First-principles data

Compound, Symmetry, Method, Remark, Result
SnGeO4, Cmmm, DFT-PBEsol, -, volume of the unit cell (12 atoms) 129.5 Å³
double perovskite cesium sodium iron chloride, Fm-3m, HSE06+D3, -, volume of the unit cell (Z = 4) 1074 Å³
InAlPSb, Pmm2, SevenNet-l3i5+D3(BJ) (machine-learned potential), -, volume of the unit cell 108.3 Å³; number of atoms in the cell 4; volume per atom 27.07 Å³
half-Heusler TiNiGe, F-43m, vdW-DF2, -, volume of the unit cell 193.6 Å³; number of formula units Z 4
hexagonal cupric sulfide, P63mc, PET-OMAD-S (machine-learned potential), -, volume of the unit cell 67.34 Å³; number of atoms in the cell 4
orthorhombic BaZnTe2O7, Ama2, r2SCAN+D3(BJ)+SOC, -, volume of the unit cell (44 atoms) 618.0 Å³
Y3Ge2Te, Pmmn, DFT-r2SCAN, -, volume of the unit cell (12 atoms) 299.8 Å³; volume per atom 24.98 Å³
AlSF, I-4m2, DFT-r2SCAN, -, volume of the unit cell (Z = 4) 196.0 Å³; volume per atom 16.33 Å³
Cs2RuF2Br4, I4/mmm, SevenNet-0 (machine-learned potential), doubtful: it relaxed to a cell whose proportions differ from the given one's by over 8%, volume of the unit cell (18 atoms) 595.9 Å³
Y17GaIr6O36, P1, r2SCANh, -, volume of the unit cell 805.8 Å³; number of formula units Z 1; volume per atom 13.43 Å³
monoclinic Sr3CaO8, P2, SevenNet-0 (machine-learned potential), -, volume of the unit cell 177.3 Å³; number of formula units Z 1
cubic boron nitride, F-43m, SevenNet-0+D3(BJ) (machine-learned potential), -, volume of the unit cell (Z = 4) 46.71 Å³; volume per atom 5.838 Å³
monoclinic Li2PbNiO4, P2/c, r2SCAN+U, -, volume of the unit cell (16 atoms) 165.9 Å³
hexagonal YCuGe, P-6m2, DFT-r2SCAN, doubtful: it relaxed to a cell whose proportions differ from the given one's by over 8%, volume of the unit cell 58.17 Å³; number of formula units Z 1
Y2C, R-3m, DFT-PBE, -, volume of the unit cell (hexagonal axes) 207.1 Å³; number of formula units Z 3
tetragonal CuAgAl2S4, I-4, DFT (LDA), -, volume of the unit cell (16 atoms) 301.1 Å³; volume per atom 18.82 Å³
rhombohedral manganese(I) chloride, R-3m, PBE0, -, volume of the unit cell (hexagonal axes) 290.5 Å³; number of formula units Z 6; volume per atom 24.21 Å³
cubic ThNi2In, Fm-3m, DFT-r2SCAN, -, volume of the unit cell (Z = 4) 295.5 Å³
tetragonal CoAg2Cu2, I4/mmm, DFT-r2SCAN, -, volume of the unit cell 138.5 Å³; number of formula units Z 2
monoclinic AlGaP2O8, Cm, DFT-r2SCAN, doubtful: two programs disagree under PBEsol, volume of the unit cell 261.0 Å³; number of formula units Z 2; volume per atom 10.88 Å³
cubic MgAg2, Fd-3m, EAM (force field), -, volume of the unit cell (24 atoms) 469.0 Å³
PdAu2In, I-4m2, optB86b-vdW, -, volume of the unit cell (Z = 2) 140.0 Å³; volume per atom 17.50 Å³
VIr4, I4/m, DFT-PBE, -, volume of the unit cell (Z = 2) 142.0 Å³
rhombohedral CdInPS, R3m, DFT-r2SCAN, -, "volume of the unit cell (hexagonal axes, 12 atoms) 307.2 Å³; volume per atom 25.60 Å³"